[r²SCAN+rVV10] copper (001) deposited on Sn-ended orthorhombic perovskite-structured calcium stannate (010) (remark: this method failed a lab check: a work of adhesion's change between two substrates): interfacial work of separation = 1.71 J/m², interfacial work of adhesion (bounded above by 2γ of the metal) = 1.71 J/m², wetting angle = 99 deg
[r²SCAN+rVV10] film of monoclinic tantalum pentoxide (111) on trigonal Ho2O2Se (0001): interfacial work of separation = 1.90 J/m², shortest distance across the interface = 2.01 Å, interfacial dipole shift = 0.74 eV
[r²SCAN+rVV10] film of sulvanite-type copper tantalum telluride (100) on ReO3-type scandium fluoride (110), lattice match 2: interfacial work of separation = 0.331 J/m², shortest distance across the interface = 1.93 Å, interfacial dipole shift = -1.67 eV
[r²SCAN+rVV10] film of face-centered cubic platinum (100) on monoclinic Ga4GeO8 (20-1) (remark: this method failed a lab check: work of separation): interfacial work of separation = 0.638 J/m²
[r²SCAN+rVV10] film of trigonal germanium dioxide (10-10) on orthorhombic CsS (011): interfacial work of separation = 0.893 J/m², shortest distance across the interface = 2.36 Å, interfacial dipole shift = 3.15 eV
[r²SCAN+rVV10] film of hexagonal copper aluminum oxide (10-10) on tetragonal zinc germanium arsenide (100): interfacial work of separation = 0.753 J/m², shortest distance across the interface = 2.13 Å, interfacial dipole shift = -0.338 eV
[r²SCAN+rVV10] film of tetragonal KAgO (110) on titanium dioxide (101) [P4_2/mnm]: interfacial work of separation = 0.96 J/m², shortest distance across the interface = 1.92 Å, interfacial dipole shift = -3.74 eV
[r²SCAN+rVV10] Pnnm FeSe2(101) on Fd-3m Ge(110): interfacial work of separation = 1.34 J/m², shortest distance across the interface = 2.39 Å
[r²SCAN+rVV10] film of monoclinic scandium tantalate (110) on cubic barium stannate (110): interfacial work of separation = 1.68 J/m², shortest distance across the interface = 1.92 Å, interfacial dipole shift = 0.0663 eV
[r²SCAN+rVV10] film of 3C-Ag (111) on monoclinic Nb2Se3 (10-1), lattice match 2: interfacial work of separation = 0.952 J/m², shortest distance across the interface = 2.66 Å, contact potential difference Φ(Ag) − Φ(Nb2Se3) = -0.274 eV
[r²SCAN+rVV10] Pnma NiSi(011) on R-3m Bi(01-12): interfacial work of separation = 1.32 J/m², shortest distance across the interface = 2.65 Å, contact potential difference Φ(NiSi) − Φ(Bi) = 0.76 eV
[r²SCAN+rVV10] film of rhombohedral Bi4Se3 (0001) on orthorhombic strontium carbonate (100) (remark: this method failed a lab check: work of separation): interfacial work of separation = 0.27 J/m²
[r²SCAN+rVV10] Immm Nb3B4(001) on Fm-3m Li2O(111) (remark: this method failed a lab check: work of separation): interfacial work of separation = 0.87 J/m²
[r²SCAN+rVV10] film of cubic scandium trialuminide (110) on hexagonal YGa2 (10-11): interfacial work of separation = 1.97 J/m², shortest distance across the interface = 2.53 Å, contact potential difference Φ(ScAl3) − Φ(YGa2) = -0.568 eV
[r²SCAN+rVV10] R-3m Ca2AsI(10-11) on I-42d ZnSnP2(110): interfacial work of separation = 0.66 J/m², shortest distance across the interface = 2.34 Å, interfacial dipole shift = -1.37 eV
[r²SCAN+rVV10] film of 4H-CdBr2 (0001) [4H polytype] on hexagonal ScAl3C3 (0001): interfacial work of separation = 0.624 J/m², shortest distance across the interface = 2.95 Å
[r²SCAN+rVV10] Ru(0001) on Sn-ended Zr2SnC(0001) (211 MAX structure): interfacial work of separation = 3.71 J/m², interfacial work of adhesion (bounded above by 2γ of the metal) = 3.71 J/m², wetting angle = 81.7 deg, metal–substrate distance = 2.30 Å
[r²SCAN+rVV10] Ir(001) on SnO2-ended BaSnO3(001) (cubic perovskite structure) (remark: this method failed a lab check: a work of adhesion's change between two substrates): interfacial work of separation = 2.33 J/m², interfacial work of adhesion (bounded above by 2γ of the metal) = 2.33 J/m², wetting angle = 110 deg
[r²SCAN+rVV10] film of rhombohedral RbLaSe2 (0001) on hexagonal boron nitride (0001): interfacial work of separation = 0.176 J/m², shortest distance across the interface = 3.35 Å, interfacial dipole shift = -0.0381 eV
[r²SCAN+rVV10] film of α-Tl (0001) on cubic titanium carbide (100): interfacial work of separation = 1.21 J/m², shortest distance across the interface = 2.53 Å, contact potential difference Φ(Tl) − Φ(TiC) = -0.989 eV
[r²SCAN+rVV10] film of monoclinic alumina (100) on tetragonal zinc silicon arsenide (100): interfacial work of separation = 0.21 J/m², shortest distance across the interface = 2.96 Å, interfacial dipole shift = 0.26 eV
[r²SCAN+rVV10] film of cubic niobium-germanium (100) on cubic lithium chloride (100) (remark: this method failed a lab check: work of separation): interfacial work of separation = 0.629 J/m²
[r²SCAN+rVV10] Fm-3m Cu(100) on R-3c Al6Ge5(11-20) (remark: this method failed a lab check: work of separation): interfacial work of separation = 2.59 J/m²
[r²SCAN+rVV10] film of cubic sodium chloride (100) on cubic gallium antimonide (100): interfacial work of separation = 0.218 J/m², shortest distance across the interface = 2.65 Å, interfacial dipole shift = -0.562 eV